| formula | space group | case | method | calculated band gap [eV] |
|---|---|---|---|---|
| YCuSnTe₂Se | Cmcm | - | HSE06 hybrid DFT | 1.48 |
| PtPS | P2₁3 | - | HSE06 hybrid DFT | 0.00 |
| AsTe₂ | C2/m | - | r²SCAN+D4 | 0.00 |
| LaYPt₂ | Amm2 | - | HISS | 0.00 |
| Hf₂Cr₃Mn | R-3m | +3.6% uniaxial deformation along [11-20] | DFT (PBEsol) | 0.00 |
| post-aragonite calcium carbonate | Pmmn | - | r2SCAN meta-GGA | 4.96 |
| AuGaS2 | R-3m | - | HSE06 hybrid DFT | 1.52 |
| ordered Cd₀.₅Hg₀.₅Se | P3m1 | superlattice, 4/4 stacking | HSE06 hybrid DFT | 0.42 |